Within HSE06 hybrid DFT, NpCl2F2 [P-1] is found to have a computed monolayer bandgap Eg of 3.35 eV.
Within r2SCAN+rVV10, monoclinic CrSbSe₃ (chromium antimony triselenide) [P2₁/m, #11] is found to have a computed monolayer bandgap Eg of 0.47 eV, a computed minimum spin-conserving direct band gap of the monolayer of 0.62 eV and a computed single-layer band gap including spin-orbit interaction of 0.45 eV.